First-principles data

1. Al4CSO3 (space group Cmc21): LDA unit cell volume 477.3 Å³, number of formula units Z 4, volume per atom 13.26 Å³
2. Sn2BiInSe2S3 (space group Cm): PBEsol volume of the unit cell (Z = 2) 467.6 Å³
3. matlockite (PbClF) (space group P4/nmm): r²SCAN volume of the unit cell (Z = 2) 122.6 Å³
4. Al2SnTe (space group I-42d): PET-OMAD-S (machine-learned potential) unit cell volume (Z = 4) 478.3 Å³
5. half-Heusler TiCoAs (space group F-43m): r²SCAN conventional cell volume 172.4 Å³, number of formula units Z 4, volume per atom 14.37 Å³
6. CuGa2SiN4 (space group P-6m2): PBEsol volume of the unit cell 82.33 Å³, number of atoms in the cell 8, volume per atom 10.29 Å³
7. Janus SnSSe (space group P3m1): LDA unit cell volume 69.78 Å³, number of formula units Z 1
8. Mn3CoB4 (space group Pm): PBE unit cell volume 65.52 Å³, number of atoms in the cell 8
9. Pb2TeBr2 (space group R-3m): SCAN+rVV10 volume of the conventional unit cell (hexagonal axes) 519.2 Å³, number of formula units Z 3, volume per atom 34.62 Å³
10. InAlS3 (space group Cmc21): r²SCAN+D3(BJ)-ATM cell volume 446.8 Å³, number of formula units Z 4
11. AlB2-type ScB2 (space group P6/mmm): PBEsol cell volume (3 atoms) 29.57 Å³
12. Ag3PSe4 (space group P-43m): r²SCAN volume of the conventional unit cell (Z = 1) 201.7 Å³
13. Sc2RuSn (space group P4/mmm): r²SCAN conventional cell volume (Z = 1) 78.09 Å³
14. K3Rh2O6 (space group R-3): r²SCAN unit-cell volume (hexagonal axes) 1057 Å³, number of formula units Z 6
15. BaMoSbO6 (space group P312): HSE06 volume of the conventional unit cell 140.2 Å³, number of formula units Z 1
16. Bi2CdS4 (space group C2/m): r²SCAN+D4 unit cell volume 687.1 Å³, number of atoms in the cell 28